DFT results

1. SrGe₄Se₄S in Immm, orthorhombic: DFT-HSE06 cell volume 470.1 Å³, number of formula units Z 2
2. RbZr₃C₂O₂ in P6₃/mmc, hexagonal: DFT-PBEsol unit-cell volume 223.2 Å³, number of formula units Z 2
3. Hf3Sc2In3 in Immm: DFT-r2SCAN cell volume 351.1 Å³, number of atoms in the cell 16
4. Cs₂RbPuF₆ in Fm3̄m, cubic: DFT-r2SCAN cell volume (40 atoms) 957.6 Å³
5. LiZnInP₂ in P4̄m2, tetragonal: DFT-r2SCAN conventional cell volume 196.0 Å³, number of atoms in the cell 10, volume per atom 19.60 Å³
6. BaSrZr₂O₆ in P4/mmm, tetragonal: DFT-PBE cell volume 148.8 Å³, number of atoms in the cell 10
7. H4PbPCl3 in R3: DFT (LDA) unit-cell volume (hexagonal axes) 509.2 Å³, number of formula units Z 3
8. ScIn3N4 in Pm-3m: DFT-r2SCAN conventional cell volume 99.26 Å³, number of formula units Z 1
9. Ca4Sb2Te in I-42d: r2SCAN+rVV10 unit cell volume (28 atoms) 842.5 Å³
10. BaMgAgGa₂ in Imm2, orthorhombic: DFT-r2SCAN unit-cell volume 241.3 Å³, number of formula units Z 2
11. Y3GeTe2 in C2/m: DFT-r2SCAN volume of the conventional unit cell 338.9 Å³, number of atoms in the cell 12, volume per atom 28.24 Å³
12. Mn₃FeGe₂F₁₂ in C2, monoclinic: SevenNet-l3i5 (machine-learned potential) unit cell volume (36 atoms) 535.7 Å³